Computed values

When holes in ZnAlAsSe (space group R3m) is calculated with r2SCAN + spin-orbit coupling, the Seebeck coefficient at 900 K (doping 1e+18 per cm³) is 665 μV/K, the Seebeck coefficient at 900 K (doping 1e+19 per cm³) is 468 μV/K, the Seebeck coefficient at 900 K (doping 1e+20 per cm³) is 280 μV/K and the Seebeck coefficient at 900 K (doping 1e+21 per cm³) is 131 μV/K.
We ran HSE06 + spin-orbit coupling on hole carriers in rhombohedral BaGeF6 (space group R-3m) and found that its Seebeck coefficient at 900 K (doping 1e+18 per cm³) is 792 μV/K, its Seebeck coefficient at 900 K (doping 1e+19 per cm³) is 594 μV/K, its Seebeck coefficient at 900 K (doping 1e+20 per cm³) is 396 μV/K and its Seebeck coefficient at 900 K (doping 1e+21 per cm³) is 202 μV/K.
When electron carriers in rhombohedral K5CuSb2 (space group R-3m) is calculated with HSE06 + spin-orbit coupling, the Seebeck coefficient at 900 K (doping 1e+18 per cm³) is -469 μV/K, the Seebeck coefficient at 900 K (doping 1e+19 per cm³) is -281 μV/K and the Seebeck coefficient at 900 K (doping 1e+20 per cm³) is -160 μV/K.
When electron carriers in triclinic Cu2InAlSe2S2 (space group P1) is calculated with r2SCAN + spin-orbit coupling (remark: The undoped crystal's own electrons and holes change the coefficient by 10 μV/K or more up to 10¹⁸ per cm³ at 900 K, and the second set's often at heavier doping and lower temperature too. Those values hang on the gap, and on giving electrons and holes the same relaxation time. r2SCAN usually makes a gap too narrow. HSE06 gives these bands a gap of 1.71 eV), the Seebeck coefficient at 900 K (doping 1e+18 per cm³) is -403 μV/K, the Seebeck coefficient at 900 K (doping 1e+19 per cm³) is -225 μV/K and the Seebeck coefficient at 900 K (doping 1e+20 per cm³) is -89 μV/K.
We ran r2SCAN + spin-orbit coupling on electrons in ScBr3 (space group R-3) and found that its Seebeck coefficient at 900 K (doping 1e+18 per cm³) is -841 μV/K, its Seebeck coefficient at 900 K (doping 1e+19 per cm³) is -643 μV/K, its Seebeck coefficient at 900 K (doping 1e+20 per cm³) is -444 μV/K and its Seebeck coefficient at 900 K (doping 1e+21 per cm³) is -244 μV/K.
When electrons in CaSn2S3 (space group I4/mmm) is calculated with r2SCAN + spin-orbit coupling (remark: The undoped crystal's own electrons and holes change the coefficient by 10 μV/K or more up to 10¹⁹ per cm³ at 600 K and up to 10¹⁹ at 900 K, and the second set's often at heavier doping and lower temperature too. Those values, of which some even have their sign reversed, hang on the gap, and on giving electrons and holes the same relaxation time. r2SCAN usually makes a gap too narrow. HSE06 gives these bands a gap of 0.47 eV), the Seebeck coefficient at 900 K (doping 1e+18 per cm³) is 52 μV/K, the Seebeck coefficient at 900 K (doping 1e+19 per cm³) is -85 μV/K, the Seebeck coefficient at 900 K (doping 1e+20 per cm³) is -190 μV/K and the Seebeck coefficient at 900 K (doping 1e+21 per cm³) is -82 μV/K.
When hole carriers in triclinic TiNbSbO6 (space group P-1) is calculated with r2SCAN + spin-orbit coupling, the Seebeck coefficient at 900 K (doping 1e+18 per cm³) is 722 μV/K, the Seebeck coefficient at 900 K (doping 1e+19 per cm³) is 523 μV/K, the Seebeck coefficient at 900 K (doping 1e+20 per cm³) is 326 μV/K and the Seebeck coefficient at 900 K (doping 1e+21 per cm³) is 139 μV/K.
We ran r2SCAN + spin-orbit coupling on electron carriers in huntite-type DyAl3(BO3)4 and found that its Seebeck coefficient at 900 K (doping 1e+18 per cm³) is -782 μV/K, its Seebeck coefficient at 900 K (doping 1e+19 per cm³) is -583 μV/K, its Seebeck coefficient at 900 K (doping 1e+20 per cm³) is -384 μV/K and its Seebeck coefficient at 900 K (doping 1e+21 per cm³) is -182 μV/K.
We ran HSE06 + spin-orbit coupling on hole carriers in monoclinic Cu3POSe3 (space group Cm) and found that its Seebeck coefficient at 900 K (doping 1e+18 per cm³) is 600 μV/K, its Seebeck coefficient at 900 K (doping 1e+19 per cm³) is 403 μV/K, its Seebeck coefficient at 900 K (doping 1e+20 per cm³) is 218 μV/K and its Seebeck coefficient at 900 K (doping 1e+21 per cm³) is 87 μV/K.
When electron carriers in rhombohedral MgSe (space group R3m) is calculated with HSE06 + spin-orbit coupling, the Seebeck coefficient at 900 K (doping 1e+18 per cm³) is -436 μV/K, the Seebeck coefficient at 900 K (doping 1e+19 per cm³) is -244 μV/K and the Seebeck coefficient at 900 K (doping 1e+20 per cm³) is -89 μV/K.
When holes in HgGa4P4Se (space group R3m) is calculated with HSE06 + spin-orbit coupling, the Seebeck coefficient at 900 K (doping 1e+18 per cm³) is 592 μV/K, the Seebeck coefficient at 900 K (doping 1e+19 per cm³) is 396 μV/K, the Seebeck coefficient at 900 K (doping 1e+20 per cm³) is 213 μV/K and the Seebeck coefficient at 900 K (doping 1e+21 per cm³) is 87 μV/K.
We ran r2SCAN + spin-orbit coupling on hole carriers in rhombohedral HgAsP (space group R3m) (remark: The undoped crystal's own electrons and holes change the coefficient by 10 μV/K or more up to 10¹⁸ per cm³ at 600 K and up to 10¹⁹ at 900 K, and the second set's often at heavier doping and lower temperature too. Those values, of which some even have their sign reversed, hang on the gap, and on giving electrons and holes the same relaxation time. r2SCAN usually makes a gap too narrow. HSE06 gives these bands a gap of 0.70 eV) and found that its Seebeck coefficient at 900 K (doping 1e+18 per cm³) is -84 μV/K, its Seebeck coefficient at 900 K (doping 1e+19 per cm³) is 193 μV/K, its Seebeck coefficient at 900 K (doping 1e+20 per cm³) is 240 μV/K and its Seebeck coefficient at 900 K (doping 1e+21 per cm³) is 80 μV/K.